First-principles data

At the DFT-r2SCAN level, AmNa5O4 (#71) shows an E above hull of 42 meV/atom, an atomization energy per atom of 3.72 eV/atom, a N(EF) of 0.03 per eV per atom, a bare Sommerfeld coefficient of 0.7 mJ/(mol K²), a density of 4.71 g/cm3 and a formation energy E_f calculated with spin–orbit coupling (SOC) of -1.831 eV/atom. According to r2SCAN+U, CrO8P2Rb (#147) has an E above hull of 112 meV/atom, a N(EF) of 0.24 per eV per atom, a bare Sommerfeld coefficient of 6.7 mJ/(mol K²) and a density of 3.20 g/cm3. At the DFT-r2SCAN level, CsCl-type InRh (#221) shows an E above hull of 0.0 meV/atom, an atomization energy per atom of 4.44 eV/atom, a N(EF) of 0.64 per eV per atom, a bare Sommerfeld coefficient of 3.04 mJ/(mol K²) and a density of 10.99 g/cm3. According to DFT-r2SCAN, La3IrGa (C2/m) has an E above hull of 99 meV/atom, an atomization energy per atom of 4.94 eV/atom, a N(EF) of 0.94 per eV per atom, a bare Sommerfeld coefficient of 11.05 mJ/(mol K²), a density of 7.66 g/cm3 and a formation energy E_f calculated with spin–orbit coupling (SOC) of -0.574 eV/atom. At the DFT-r2SCAN level, MgAgGa3 (P21/m) shows an E above hull of 53 meV/atom, an atomization energy per atom of 2.67 eV/atom, a N(EF) of 0.26 per eV per atom, a bare Sommerfeld coefficient of 3.05 mJ/(mol K²) and a density of 6.29 g/cm3. At the DFT-r2SCAN level, CaGeSi (#10) shows an E above hull of 16 meV/atom, an atomization energy per atom of 4.03 eV/atom, a N(EF) of 0.17 per eV per atom, a bare Sommerfeld coefficient of 1.20 mJ/(mol K²) and a density of 3.37 g/cm3. At the DFT-r2SCAN level, LaOSe (#139) shows an E above hull of 130 meV/atom, an atomization energy per atom of 5.84 eV/atom, a N(EF) of 0.14 per eV per atom, a bare Sommerfeld coefficient of 0.99 mJ/(mol K²) and a density of 6.01 g/cm3. According to DFT-r2SCAN, Au2GaIn (#11) has an E above hull of 18 meV/atom, an atomization energy per atom of 3.25 eV/atom, a N(EF) of 0.28 per eV per atom, a bare Sommerfeld coefficient of 2.60 mJ/(mol K²), a density of 12.24 g/cm3 and a formation energy E_f calculated with spin–orbit coupling (SOC) of -0.243 eV/atom. According to DFT-r2SCAN, PS3Sc8Se4 (#166) has an E above hull of 27 meV/atom, an atomization energy per atom of 5.36 eV/atom, a N(EF) of 0.48 per eV per atom, a bare Sommerfeld coefficient of 18.1 mJ/(mol K²) and a density of 4.34 g/cm3. According to DFT-r2SCAN, AlGe3Sr (#107) has an E above hull of 133 meV/atom, an atomization energy per atom of 3.69 eV/atom, a N(EF) of 0.28 per eV per atom, a bare Sommerfeld coefficient of 3.25 mJ/(mol K²) and a density of 4.99 g/cm3. According to DFT-r2SCAN, CuV (#11) has an E above hull of 59 meV/atom, an atomization energy per atom of 4.22 eV/atom, a N(EF) of 0.51 per eV per atom, a bare Sommerfeld coefficient of 2.42 mJ/(mol K²) and a density of 7.52 g/cm3. At the DFT-r2SCAN level, B2Mg3Rh5 (#127) shows an E above hull of 0.0 meV/atom, an atomization energy per atom of 5.07 eV/atom, a N(EF) of 0.29 per eV per atom, a bare Sommerfeld coefficient of 6.8 mJ/(mol K²) and a density of 7.78 g/cm3. According to DFT-r2SCAN, BiTi5 (#189) has an E above hull of 109 meV/atom, an atomization energy per atom of 4.30 eV/atom, a N(EF) of 0.98 per eV per atom, a bare Sommerfeld coefficient of 13.92 mJ/(mol K²), a density of 6.75 g/cm3 and a formation energy E_f calculated with spin–orbit coupling (SOC) of 0.005 eV/atom. According to DFT-r2SCAN, pyrite-type N2Pd (#205) has an E above hull of 433 meV/atom, an atomization energy per atom of 4.14 eV/atom, a N(EF) of 0.04 per eV per atom, a bare Sommerfeld coefficient of 0.27 mJ/(mol K²) and a density of 7.02 g/cm3. According to DFT-r2SCAN, La5RhZn4 (#123) has an E above hull of 40 meV/atom, an atomization energy per atom of 3.50 eV/atom, a N(EF) of 0.88 per eV per atom, a bare Sommerfeld coefficient of 20.8 mJ/(mol K²) and a density of 6.84 g/cm3. At the DFT-r2SCAN level, Ga3Mg2Ru (#166) shows an E above hull of 14 meV/atom, an atomization energy per atom of 3.36 eV/atom, a N(EF) of 0.36 per eV per atom, a bare Sommerfeld coefficient of 5.04 mJ/(mol K²) and a density of 6.06 g/cm3.